Simulation summary

1. BaTa2S6 (P-31m): TPSS cell volume 244.8 Å³, number of formula units Z 1, volume per atom 27.20 Å³
2. Sr2FeIr4Ge3 (P-4m2): PET-OMat-S (machine-learned potential) cell volume (10 atoms) 189.1 Å³
3. Mg(BH4)2 (P-3m1): r2SCAN+rVV10 cell volume 98.01 Å³, number of formula units Z 1
4. BeGa2SnAs4 (I-4): r2SCAN meta-GGA cell volume 360.5 Å³, number of formula units Z 2